Simulation summary

Within PBEsol+D3(BJ), PbBe3S4 (P-43m) (remark: without LO-TO splitting) is found to have a highest zone-center phonon frequency of 503 cm⁻¹.

Pt2MnTi (I4/mmm) was studied in HSE, where its formation energy equals -0.94 eV per atom.

Within r²SCAN, Rh7Mg3P4 (C2/m) is found to have a nearest neighbours (Rh–P) of 2.24 Å, a nearest neighbours (Mg–P) of 2.69 Å and a nearest neighbours (Mg–Rh) of 2.73 Å.

Ba2Ge2Bi (P2_1/c) was studied in r²SCAN, where its net magnetic moment equals 0.00 μB per atom.

Within r²SCAN, In8CuY2 (P4/mmm) is found to have a bulk modulus of 62 GPa.

Within r²SCAN, Au5Fe (C2/m) is found to have a resistivity times mean free path along worst axis of 17.9 ×10⁻¹⁶ Ω m².

AlZn2LiSe4 (I-4) was studied in GGA-PBEsol, where its shear modulus (Hill average) equals 22.89 GPa, its Young's modulus (Hill average) equals 59.99 GPa, its elastic constant C11 equals 71.62 GPa, its elastic constant C12 equals 43.55 GPa and its elastic constant C13 equals 42.51 GPa.

Within SevenNet-0 (machine-learned potential), AlSiO3 (P-31m) is found to have a shear modulus (Hill average) of 68.98 GPa, a Young's modulus (Hill average) of 177.6 GPa, an elastic constant C11 of 301.5 GPa, an elastic constant C12 of 87.08 GPa, an elastic constant C13 of 54.99 GPa and an elastic constant C33 of 263.0 GPa.

VRhO4 (P2_12_12) was studied in r2SCAN+U, where its volume equals 9.9 Å³ per atom.

Within r²SCAN, Ba2HoTaO6 (I4/m) is found to have a highest phonon frequency of 822 cm-1, a mean phonon frequency of 277 cm-1, a Debye temperature of the mean phonon frequency of 531 K, a widest phonon gap of 98 cm-1, a zero point energy of 51.4 meV/atom and an isochoric specific heat at 298 K of 0.290 J/(g K).

Ca2SrC3O (Pnma) was studied in r²SCAN, where its net magnetic moment equals 0.00 μB per atom.

Within r2SCAN+rVV10, a-La30.4Sc9.6O60 (remark: a learned potential made the glass) is found to have an electronic dielectric constant of 4.38 and a static dielectric constant of 26.6.

Within HSE, a F-for-Te substitution in Zn3HgTe4 (Pmn2_1) (on the 2a site, fractional coordinates 0, 0.82, 0.86) is found to have a transition level above valence band (+1/-1) of 0.85 eV and a transition level below conduction band (+1/-1) of 0.79 eV.

Experiment gives bulk As (grey amorphous) a band gap of 1.2 eV (300 K). A sheet of gray As (R-3m) (3-layer stack) was studied in HSE06+D3(BJ), where its calculated band gap equals 0.00 eV.

Ag4Zn3In (Immm) was studied in r²SCAN, where its interband ε2 (3 eV) equals 7.4 and its interband ε2 (5 eV) equals 2.9.

Within r2SCAN+rVV10 with HSE06 band edges, a film of hexagonal TaSi2(0001) on trigonal GeO2(10-10) (remark: this method failed a lab check: a barrier's change between two metals on one substrate) is found to have an electron barrier of 1.25 eV and a hole barrier of 4.18 eV.